Computed values

When Pt2B (P63/mmc) is calculated with rev-vdW-DF2, the conventional cell volume (6 atoms) is 77.04 Å³ and the volume per atom is 12.84 Å³. When In3GaTe2Se2 (P3m1) is calculated with DFT (LDA), the conventional cell volume is 241.0 Å³ and the number of atoms in the cell is 8. We ran PET-OMAD-S (machine-learned potential) on Zr4RuRh (P4/mmm) and found that its unit cell volume is 110.9 Å³ and its number of atoms in the cell is 6. We ran DFT-r2SCAN on CsTa(PO4)2 (#12) and found that its unit cell volume is 406.8 Å³ and its number of atoms in the cell is 24. We ran r2SCANh on Li2S2 (#140) and found that its cell volume is 329.9 Å³ and its number of formula units Z is 4. We ran DFT-r2SCAN on BaCu3Ti4O12 (#204) and found that its volume of the conventional unit cell is 419.2 Å³ and its number of formula units Z is 2. We ran DFT-r2SCAN on Ta (#223) and found that its cell volume V (8 atoms) is 148.0 Å³ and its volume per atom is 18.50 Å³. When InGaAsSb (#31) is calculated with optB88-vdW, the unit-cell volume is 240.8 Å³ and the number of atoms in the cell is 8. We ran DFT-PBEsol on Na3C2As (#166) and found that its volume of the conventional unit cell (hexagonal axes, 72 atoms) is 1417 Å³ and its volume per atom is 19.68 Å³. We ran SevenNet-l3i5 (machine-learned potential) on GaAl3As4 (#10) and found that its unit cell volume is 151.6 Å³ and its number of formula units Z is 1. We ran DFT-PBEsol on CaTiFe4 (F-43m) (remark: doubtful) and found that its unit cell volume (Z = 4) is 328.2 Å³ and its volume per atom is 13.68 Å³. We ran PET-MAD-S 1.6 (machine-learned potential) on BaCu2S2 (I4/mmm) and found that its volume of the conventional unit cell is 190.1 Å³ and its number of atoms in the cell is 10. We ran GFN1-xTB (tight binding) on Ti8CN3 (#21) and found that its unit-cell volume is 297.1 Å³, its number of formula units Z is 2 and its volume per atom is 12.38 Å³. When L21 MnNi2In is calculated with DFT (LDA), the volume of the unit cell (Z = 4) is 205.8 Å³. When PbSi6C5Ge2 (R3m) is calculated with GFN1-xTB (tight binding), the cell volume V (hexagonal axes, Z = 3) is 649.1 Å³. When Co (#225) is calculated with PET-OMat-S (machine-learned potential), the volume of the unit cell is 43.47 Å³ and the number of atoms in the cell is 4. We ran DFT-r2SCAN on PrScO3 (#62) and found that its unit cell volume (Z = 4) is 263.0 Å³ and its volume per atom is 13.15 Å³. When Pb2SeTe (R-3m) is calculated with DFT-PBE, the cell volume V (hexagonal axes, 12 atoms) is 389.4 Å³ and the volume per atom is 32.45 Å³. When TiO2 (I4/m) is calculated with DFT-PBE, the unit cell volume (24 atoms) is 292.1 Å³. We ran r2SCAN+U+rVV10 on TlCu2O4 (#88) and found that its volume of the conventional unit cell (28 atoms) is 302.7 Å³. When tetragonal InTe (#140) is calculated with r2SCAN+rVV10, the cell volume (Z = 8) is 512.8 Å³ and the volume per atom is 32.05 Å³. We ran r2SCAN+rVV10+SOC on VAl (#11) and found that its conventional cell volume (4 atoms) is 55.98 Å³. When BaSc2S3 (#164) is calculated with optB88-vdW, the unit-cell volume is 130.2 Å³, the number of atoms in the cell is 6 and the volume per atom is 21.70 Å³. We ran PET-OMATPES (a learned potential that was trained on r2SCAN), at its own relaxed structure and not DFT's on bismite (Bi2O3) and found that its conventional cell volume is 328.4 Å³ and its number of atoms in the cell is 20. We ran DFT-r2SCAN on MgRhSn2 (#62) and found that its cell volume V is 651.8 Å³, its number of formula units Z is 8 and its volume per atom is 20.37 Å³. We ran DFT-PBE on Sn (#206) and found that its unit cell volume (16 atoms) is 533.0 Å³ and its volume per atom is 33.32 Å³. When NbS2 (#164) is calculated with PBE+D3(BJ), the conventional cell volume (3 atoms) is 54.74 Å³. When TaPd (#129) is calculated with LDA+SOC, the volume of the conventional unit cell (4 atoms) is 62.92 Å³. When A15 Mo3Ge (Pm-3n) is calculated with MACE-MPA-0 (machine-learned potential), the unit cell volume (8 atoms) is 122.6 Å³. When Mn2Au2O5 (#10) is calculated with r2SCAN+U, the cell volume is 216.2 Å³, the number of formula units Z is 2 and the volume per atom is 12.01 Å³. We ran DFT-r2SCAN on TiNb2 (I4/mmm) and found that its volume of the conventional unit cell (Z = 2) is 106.1 Å³. When AuPbAlAs2 (#47) is calculated with DFT (LDA), the cell volume V (Z = 1) is 132.8 Å³.